First-principles data

Formula, Space group, System, Functional, Remark, Result, experiment
scheelite-type LuAsO4, -, -, HSE06, -, formation energy per atom -2.44 eV atom⁻¹, -
Ni2Cu5 (001), "C2/m, no. 12", slab thickness = 14.9 Å, r2SCAN, -, ⟨dNN⟩ 2.467 angstrom; film thickness (nucleus to nucleus) 13.74 angstrom; shortest nearest-neighbor distance 2.440 angstrom, -
AlB2-type MgB2, P6/mmm, -, PBEsol, -, basal-plane ρλ 8.390 10⁻¹⁶ Ω m²; product of resistivity and electron mean free path along the c direction 10.49 10⁻¹⁶ Ω m², -
RbNa3TiS4, "R3m, no. 160", -, HSE06, -, calculated smallest valence-to-conduction band separation at the same k-point 3.99 eV; crystal density 1.95 g/cm^3; signed distance to the hull of all other phases (positive above) 6 meV/atom, -
BaTiO3 (10-10), "P63/mmc, no. 194", alternative termination, r²SCAN+rVV10, -, γ_surf 1.29 J/m², -
Y2Rh2In, P4/mbm, -, PBE, -, volume 21.5 A^3/atom, -
CaCu5-type YCu5, P6/mmm, -, LDA, -, N(E) within ~0.2 eV of EF 0.520 states/eV per atom, -
SmRhSb (101), "Pnma, no. 62", -, RPBE, -, E_ads(H) from RPBE -0.43 eV; energy of adsorption of CH3 (GGA-RPBE) 0.68 eV; DFT-RPBE adsorption energy of atomic hydrogen minus that of CH3 -1.11 eV, -
VW(BO3)2, "R-3, no. 148", -, r²SCAN+U, -, calculated smallest valence-to-conduction band separation at the same k-point 1.14 eV, -
K3TaS4, "Pnma, no. 62", -, r²SCANh, -, formation energy per atom -1.51 eV atom⁻¹, -
RbMoOCl5, Imm2, -, r²SCAN+rVV10, -, formation energy per atom -1.53 eV atom⁻¹, -
ordered CdS0.5Se0.5, "P3m1, no. 156", pressurized to 1 GPa, HSE06@PBE, -, calculated energy gap 1.65 eV, -
Cs2ZnMnF6, "Fm-3m, no. 225", -, r2SCAN, -, magnetic moment per atom 0.00 μB per atom, -
NaHgBS3, "P-6c2, no. 188", -, "r²SCAN, of the electrons alone", -, birefringence magnitude 0.721; n 2.231, -
WTcRh2, "P4/mmm, no. 123", -, r2SCAN, -, crystal density 14.21 g/cm^3; cohesive energy per atom 6.46 eV atom⁻¹; DOS at the Fermi level 0.61 per eV per atom, -
Li3DyS3, "Pm, no. 6", -, r2SCAN, -, crystal density 3.41 g/cm^3; signed distance to the hull of all other phases (positive above) 40 meV/atom, -
otavite (CdCO3), "R-3c, no. 167", -, PBEsol, -, calculated minimum vertical band gap 3.682 eV, -
Ac8(AsO3)7(AsO4), "Pm, no. 6", "neutral Vac_O, O-rich limit", r2SCAN, -, defect formation enthalpy ΔHf 1.28 eV, -
ScAgSe2, "P-3m1, no. 164", (0001) in-plane biaxial strain of -0.75%, PBEsol, -, volume 20.6 A^3/atom, -
rock-salt YS, -, (001) in-plane biaxial strain of +1.6%, PBEsol, doubtful, "ρab (phonon-limited, 300 K) 25.36 micro-ohm cm; ρc (phonon-limited, 300 K) 20.78 micro-ohm cm; electron-phonon mass enhancement parameter λ 0.693", -
Li47N11Te7, "Cm, no. 8", -, r2SCAN, -, magnetic moment per atom 0.00 μB per atom, -
WVC2, "P-4m2, no. 115", -, PBEsol, -, formation energy per atom 0.29 eV atom⁻¹, -
w-BN, -, "under uniaxial strain of +2% in the [1-100] direction, other dimensions fixed", HSE06@PBE, -, calculated energy gap 6.56 eV, "unstrained BN (phase not stated): band gap = 6.4 eV (300 K, indirect)"
melilite-type Ba2CoSi2O7, -, +3% shear deformation between [110] and [001], PET-OMat-S (machine-learned potential), -, energy difference ΔE with respect to the unstrained lattice 1.779 meV/atom; tangential stress 1.188 GPa, -